Simulation summary

Within GGA-PBE, ScAuSi (P-6m2) is found to have a unit-cell volume (Z = 2) of 107.5 Å³ and a volume per atom of 17.92 Å³.

Within GGA-PBE, barium silicofluoride (BaSiF6) (P2/m) is found to have a unit cell volume of 115.5 Å³ and a number of formula units Z of 1.